DFT results

r2SCAN+D4 gives Hg3AlCl4 in P-1 a unit-cell volume of 456.8 Å³, a number of formula units Z of 2 and a volume per atom of 28.55 Å³.